Calculated properties

formula	space group	functional	result
Mg5LaGe2	#71	r²SCAN	electrons per atom (filled shells, Ge 4p) 4.0; band centre from the Fermi level (filled shells, Ge 4p) -2.85 eV
C20H22CuO4	#2	r2SCAN+rVV10	electrons per atom (filled shells, O 2p) 4.7; band centre from the valence band top (filled shells, O 2p) -4.13 eV
TiFeLaSrO6	#216	r2SCAN+U	electrons per atom (filled shells, La 5d) 1.1; band centre from the valence band top (filled shells, La 5d) -2.97 eV; electrons per atom (filled shells, La 4f) 0.2; band centre from the valence band top (filled shells, La 4f) -1.99 eV; electrons per atom (filled shells, Fe 3d) 5.6; band centre from the valence band top (filled shells, Fe 3d) -5.50 eV
SrGaF6	R-3m	r²SCAN	electrons per atom (filled shells, Ga 4s) 0.4; band centre from the Fermi level (filled shells, Ga 4s) -4.92 eV; electrons per atom (filled shells, Ga 4p) 0.5; band centre from the Fermi level (filled shells, Ga 4p) -3.01 eV; electrons per atom (filled shells, F 2p) 5.6; band centre from the Fermi level (filled shells, F 2p) -1.65 eV
CdBaS2	#62	r2SCAN+rVV10	electrons per atom (filled shells, Ba 5p) 6.0; band centre from the valence band top (filled shells, Ba 5p) -11.94 eV; electrons per atom (filled shells, Cd 4d) 10; band centre from the valence band top (filled shells, Cd 4d) -7.76 eV; electrons per atom (filled shells, S 3p) 5.3; band centre from the valence band top (filled shells, S 3p) -1.63 eV
Sc2AlN	C2/c	r²SCAN	electrons per atom (filled shells, Sc 3d) 1.7; band centre from the Fermi level (filled shells, Sc 3d) -2.36 eV; electrons per atom (filled shells, Al 3p) 2.5; band centre from the Fermi level (filled shells, Al 3p) -2.28 eV; electrons per atom (filled shells, N 2p) 4.2; band centre from the Fermi level (filled shells, N 2p) -4.07 eV
GaBa3O	#62	r2SCAN+rVV10	electrons per atom (filled shells, Ba 5p) 5.9; band centre from the Fermi level (filled shells, Ba 5p) -13.80 eV; electrons per atom (filled shells, Ga 4s) 1.6; band centre from the Fermi level (filled shells, Ga 4s) -5.22 eV; electrons per atom (filled shells, Ga 4p) 3.2; band centre from the Fermi level (filled shells, Ga 4p) -0.55 eV
Ca2Sr2Ba3	#12	r²SCAN	electrons per atom (filled shells, Ba 5p) 6.0; band centre from the Fermi level (filled shells, Ba 5p) -14.62 eV